Simulation summary

At the r2SCAN level, the 99Ru Mössbauer spectrum of IrRuY₄ (P2₁/c, monoclinic) shows an isomer shift against Ru metal (Ru) of 0.31 mm/s, a quadrupole coupling (Ru) of -0.59 mm/s, a field gradient Vzz (Ru) of -7.55 ×10²¹ V/m² and a field gradient's asymmetry (Ru) of 0.10. According to r2SCAN, Zr3O3N2 (Cm) has a highest phonon frequency of 795 cm-1, a highest longitudinal phonon frequency at gamma of 795 cm-1, a mean phonon frequency of 374 cm-1, a Debye temperature of the mean phonon frequency of 718 K, a widest phonon gap of 0 cm-1 and a zero point energy of 69.6 meV/atom.